We ran MACE-MPA-0 (machine-learned potential) on Na2InBiBr6 in R3 (remark: without LO-TO splitting) and found that its highest-frequency Γ mode without LO–TO splitting is 151 cm⁻¹.